First-principles data

formula; space group; functional; result
Eu3Rh8B6; Fmmm; DFT-r2SCAN; "μ_0M_s 1.01 T; DOS spin polarization at E_F 55 %"
Cu3F12HgRb4; Im-3m; DFT-r2SCAN; "μ_0M_s 0.12 T; DOS spin polarization at E_F -100 %"
Cu2O24P6Ti3V; P1; r2SCAN+U; "μ_0M_s 0.026 T; DOS spin polarization at E_F 100 %"
CrO6RhSn; P4_2nm; DFT-r2SCAN; "μ_0M_s 0.12 T; DOS spin polarization at E_F 100 %"
F5Np; C2/c; r2SCAN+rVV10; μ_0M_s 0.25 T
Co3Mg2Ni; R-3m; DFT-r2SCAN; "μ_0M_s 0.77 T; DOS spin polarization at E_F -56 %"
Ag6AlF12; R-3; DFT-r2SCAN; "μ_0M_s 0.13 T; DOS spin polarization at E_F -100 %"
O6PuRbRu; Imma; r2SCAN+U; μ_0M_s 0.16 T
B2CCeNi2; I4/mmm; DFT-r2SCAN; "μ_0M_s 0.092 T; DOS spin polarization at E_F 20 %"
Ba6RhS; R-3; DFT-r2SCAN; "μ_0M_s 0.024 T; DOS spin polarization at E_F -53 %"
Ta4Cr3Fe; Pmmm; DFT-r2SCAN; "μ_0M_s 0.15 T; DOS spin polarization at E_F -58 %"
RbSe8Tl2U3; Cm; r2SCAN+rVV10; "μ_0M_s 0.12 T; DOS spin polarization at E_F 100 %"
Cl12ReTl6; R-3; r2SCAN+rVV10; "μ_0M_s 0.021 T; DOS spin polarization at E_F 96 %"
PdSc3; Cmcm; DFT-r2SCAN; "μ_0M_s 0.21 T; DOS spin polarization at E_F 32 %"
CeMgZn2; Fm-3m; DFT-r2SCAN; "μ_0M_s 0.13 T; DOS spin polarization at E_F 40 %"
Ag6F12Nb; R-3; DFT-r2SCAN; "μ_0M_s 0.039 T; DOS spin polarization at E_F -89 %"
Ca5(AsO4)3(O2); P63/m; DFT-r2SCAN; "μ_0M_s 0.040 T; DOS spin polarization at E_F -100 %"
Sr4CoIr3O12; P-1; r2SCAN+U; "μ_0M_s 0.38 T; DOS spin polarization at E_F -95 %"
GaNb4Se4Te4; F-43m; r2SCAN+rVV10; μ_0M_s 0.035 T
Au2InY5; I4/mcm; DFT-r2SCAN; "μ_0M_s 0.032 T; DOS spin polarization at E_F 1 %"
SnMo2O6; Pbcn; r2SCAN+U+rVV10; "μ_0M_s 0.00 T; magnetic energy difference ΔE = E_other − E_FM (lowest-energy other order) -2 meV per magnetic atom"
PuRb2Te4Zr; P2/m; r2SCAN+rVV10; "μ_0M_s 0.25 T; DOS spin polarization at E_F 99 %"
Fe2InLa2; P4/mbm; DFT-r2SCAN; "μ_0M_s 0.38 T; DOS spin polarization at E_F -2 %"
Cl5CsK2Pu; Immm; r2SCAN+rVV10; "μ_0M_s 0.23 T; DOS spin polarization at E_F 78 %"